Calculated properties

Cs2KGa3F12 (R-3m)
functional: r2SCAN + spin-orbit coupling
spin splitting of the valence band: 0.00 meV
linear-in-k valence-band spin-splitting parameter: 0.00 eV Å
conduction-band spin splitting Δ_c: 0.00 meV
k-linear conduction-band spin-splitting coefficient: 0.00 eV Å

AsTeSe3 (#11)
functional: r2SCAN+rVV10
free-carrier plasma frequency: 2.13 eV
root-mean-square Fermi velocity: 4.89 ×10⁵ m/s
product of resistivity and mean free path: 57.2 ×10⁻¹⁶ Ω m²
lowest plasma frequency ω_p: 0.67 eV
highest plasma frequency ω_p in any direction: 2.83 eV
resistivity × MFP along the best axis: 38.6 ×10⁻¹⁶ Ω m²

BiAl2SbO8 (#71)
functional: vdW-DF-C09
minimum optical phonon frequency ω_min at the Γ point (imaginary modes negative): 45.95 1/cm

Ti3Br7Cl (#8)
functional: r2SCAN+U+rVV10 shifted to the HSE06 gap
static index of refraction (electronic only): 2.30
electronic dielectric constant: 5.27
n at 589 nm: 2.01
optical anisotropy Δn in the long-wavelength limit: 0.521
Δn at 589 nm: 0.343
direct absorption edge (α = 1 μm⁻¹): 1.11 eV

UCr2Tl2S6 (#12)
functional: DFT-r2SCAN
electron band mass: 1.30 m_0

TlDy (#221)
functional: DFT-PBEsol
density of electronic states g(E) within roughly 0.2 eV on either side of the Fermi level: 4.909 states/eV per atom
average band velocity magnitude at E_F: 0.854 10⁵ m/s
spin polarisation near the Fermi level: -84.74 %
maximum local spin moment: 4.609 μ_B

AlGa3O6 (#148), oxygen self-interstitial, at the defect's most favorable μ limit
functional: r2SCAN with HSE06 band edges
midgap formation energy: 4.38 eV

Cu2YMg (#194)
functional: MACE-MPA-0 (machine-learned potential)
enthalpy of formation: -0.22 eV per atom

ZnAgTi2 (#123)
functional: DFT-r2SCAN
volume-normalized absorption cross section of a small nanosphere in water (400–700 nm): 17 μm²/μm³
volume-normalized absorption cross section of a small nanosphere in water (700–1350 nm): 6.8 μm²/μm³

Ru5GaAl6 (Immm)
functional: DFT-r2SCAN
elastic constant C44: 134 GPa
elastic constant C55: 106 GPa
elastic constant C66: 104 GPa

InGa2N3 (Cmc21), interstitial Ga
functional: DFT-HSE06
remark: further charges may be stable
(3+/+) defect level above the top of the valence band: 1.61 eV
(3+/+) defect level below the bottom of the conduction band: 0.55 eV
(+/0) defect level above the top of the valence band: 2.15 eV
(+/0) defect level below the bottom of the conduction band: 0.02 eV

RbKF2 (R-3m)
functional: DFT-HSE06
average volume per atom: 21.2 Å3/atom

Ta2KRbO6 (#225)
functional: DFT-PBEsol
ρ: 7.52 g/cm^3

HfY2N3 (#164)
functional: DFT-r2SCAN
Drude plasma frequency in the a direction: 5.5 eV
c-axis plasma frequency: 4.6 eV

Sc6AsP2Te3 (#12)
functional: DFT-r2SCAN
elastic constant C46: 15.8 GPa

Ca2SrBaCl8 (#10)
functional: r2SCAN+rVV10
hole effective mass m_h* at 17° from the (001) normal: 2.8 m_0
effective mass of holes in the b direction: 8.2 m_0
hole effective mass at 17° from the a axis: 8.8 m_0